## Fe1 Sc3 Si3 (space group #12)
DFT-r2SCAN results
maximum ρλ over the transport axes: 82.5 ×10⁻¹⁶ Ω m²

## Au1 Ca1 Zn1 (space group #62)
DFT-r2SCAN results
spectral position of the reflectivity minimum: 630 nm
R_min at the reflectivity dip: 52 %

## C₁₀H₁₁CoNO₈ (space group #4)
r²SCAN+rVV10 results
average partial charge on nitrogen by Bader partitioning: -1.20 e
average partial charge on hydrogen by Bader partitioning: 0.37 e
average partial charge on cobalt by Bader partitioning: 1.43 e
average partial charge on carbon by Bader partitioning: 0.57 e
average partial charge on oxygen by Bader partitioning: -1.26 e

## C1 Ge3 Pb2 Zr2 (space group #25)
DFT-r2SCAN results
lowest zone-center optical phonon frequency (negative if imaginary): -100.7 1/cm

## O8 Sr1 Ti4 (space group #12)
r²SCAN+U results
average partial charge on strontium by Bader partitioning: 1.69 e
average partial charge on titanium by Bader partitioning: 2.19 e
average partial charge on oxygen by Bader partitioning: -1.31 e

## N2 Nb1 Y1 (space group #194), +4.5% (0001) biaxial strain, out-of-plane dimension fixed
HISS results
remark: without LO-TO splitting
highest-frequency Γ mode without LO–TO splitting: 663 1/cm

## SrGe(PO4)2 (space group C2/m), (11-2) surface, ending in O over O and 2 O, from the bulk band edges
DFT-HSE06 results
CBM depth below vacuum: 2.62 eV

## C1 Nb4 P2 (space group #189)
DFT-r2SCAN results
average interband ε₂ between 800 and 2500 nm: 42

## CuGaZrTe3 (space group P21/m)
r²SCAN+rVV10 results
convex hull distance ΔE_hull: 124 meV per atom
E_coh: 3.99 eV atom⁻¹
density: 6.34 g/cm3
heat of formation with spin-orbit effects included: -0.539 eV atom⁻¹

## Br6 Mn1 Pa1 (space group #148)
r²SCAN+U+rVV10 results
on-site magnetic moment m_Mn: 4.55 μB
on-site magnetic moment m_Pa: 1.01 μB

## As3 Sb1 Si2 Zn2 (space group #5)
DFT-r2SCAN results
B: 70.8 GPa

## F2 O3 Te1 Zn2 (space group #62)
DFT-r2SCAN results
Pugh ratio (K/G): 2.00
longitudinal speed of sound: 4.88 km/s
shear sound velocity: 2.67 km/s
Debye sound velocity v_D: 2.98 km/s
Debye temperature: 383 K
κ_min: 1.1 W/m·K

## Bi3 Ca3 Pt2 (space group #63)
r²SCAN+rVV10 results
mean Bader atomic volume of calcium: 14.9 Å3
mean Bader atomic volume of platinum: 30.5 Å3
mean Bader atomic volume of bismuth: 33.5 Å3

## Au1 Sb1 Te1(001) (space group #12)
r²SCAN+rVV10 results
WF: 4.92 eV

## Ca1 Fe1 Mn2 O10 Sr3 (space group #107)
r²SCAN+U results
average partial charge on strontium by Bader partitioning: 1.61 e
average partial charge on calcium by Bader partitioning: 1.60 e
average partial charge on manganese by Bader partitioning: 2.00 e
average partial charge on iron by Bader partitioning: 1.97 e
average partial charge on oxygen by Bader partitioning: -1.24 e

## Ba1 Cl1 F1 Mn1 O4 P1 (space group #14)
r²SCAN+U results
stiffness coefficient c44: 65.4 GPa
stiffness coefficient c55: 38.7 GPa
stiffness coefficient c66: 32.9 GPa
stiffness coefficient c15: 1.2 GPa
stiffness coefficient c25: -13.8 GPa
stiffness coefficient c35: -22.2 GPa

## Al2 Fe7 (space group #164)
DFT-HSE06 results
total magnetic moment per atom: 2.13 μ_B/atom

## C1 Ge7 (space group #215)
MACE-MPA-0 (machine-learned potential) results
V/N: 19.9 Å³ per atom

## Gd2 S3 (space group #62), at 600 kelvin
DFT-r2SCAN results
lattice component of thermal conductivity (κ_l): 1.3 W/m·K
isotopically pure lattice thermal conductivity: 1.3 W/m·K
lattice thermal conductivity including grain-boundary scattering (100 nm grains): 1.1 W/m·K
lattice contribution to the thermal diffusivity: 0.72 mm²/s
isochoric heat capacity Cv: 1.83 MJ/(m³ K)
anharmonic phonon linewidth as a percentage of phonon frequency (weighted by heat capacity): 4.7

## corundum (Al₂O₃), N-Si pair (N_O–Si_Al)
DFT-HSE06 results
triple donor level (3+/2+) above E_v: 0.61 eV
triple donor level (3+/2+) below E_c: 7.49 eV
double donor level (2+/+) above E_v: 0.81 eV
double donor level (2+/+) below E_c: 7.29 eV
donor level (+/0) above E_v: 2.24 eV
donor level (+/0) below E_c: 5.86 eV

## Hf1 Nb2 Se2 Te4 (space group #156)
r²SCAN+rVV10 results
enthalpy of formation: -0.80 eV atom⁻¹

## thortveitite-type Cu₂As₂O₇, uniaxial strain ε = +0.8% along [001]
DFT-r2SCAN results
total magnetic moment per atom: 0.18 μ_B/atom

## Ag2 Ga5 Zn5 (space group #12)
DFT-r2SCAN results
CIELAB lightness L*: 93
CIELAB a*: 0.00
yellowness (b*): -1
C* value in CIELAB color space: 1

## ZrTa3C4 (space group Pm-3m)
DFT-r2SCAN results
superconducting T_c for a Coulomb pseudopotential of 0.10: 11 K
superconducting T_c for a Coulomb pseudopotential of 0.16: 6.7 K

## Rb4 Re6 S13 (space group #15)
r²SCAN+rVV10 results
Rb 4p PDOS per atom integrated over occupied states: 6.0
occupied Rb 4p band center relative to the valence band maximum: -11.08 eV
Re 5d PDOS per atom integrated over occupied states: 5.5
occupied Re 5d band center relative to the valence band maximum: -3.54 eV
S 3p PDOS per atom integrated over occupied states: 4.6
occupied S 3p band center relative to the valence band maximum: -3.41 eV

## C1 Cr1 Mo2 N2(112̄0) (space group #187), t_film = 4.2 Å
DFT-HSE06 results
remark: doubtful: it includes the strain energy of another functional's geometry
surface formation energy: 2.90 J/m²

## Ga5 Lu1 Ni1 (space group #123)
DFT-HSE06 results
calculated electronic band gap: 0.00 eV

## Cu1 Li5 O4 (space group #12)
SevenNet-l3i5+D3(BJ) (machine-learned potential) results
V/N: 9.3 Å³ per atom

## Al2 Sc1 Si2 (space group #164)
DFT-r2SCAN results
total magnetic moment per atom: 0.00 μ_B/atom

## bixbyite In₂O₃ (space group #206), O 1s core level, reference: IrO2, in space group 136
DFT-r2SCAN results
E_B referred to the valence-band maximum (VBM): 527.87 eV
XPS chemical shift: -2.13 eV
initial-state contribution to the core-level shift: -3.43 eV
screening contribution to ΔE_B: 1.30 eV

## C4 O3 Ti8 (space group #12), C-site S (site 3 of 3), 1 of 8 replaced
DFT-PBEsol results
ΔE_sub: 0.25 eV

## Cd1 S2 Zn1 (space group #115), at 300 kelvin
DFT-r2SCAN results
lattice contribution to the thermal conductivity parallel to a: 14 W/m·K
b-axis lattice thermal conductivity: 14 W/m·K
lattice thermal conductivity κ_l in the c direction: 13 W/m·K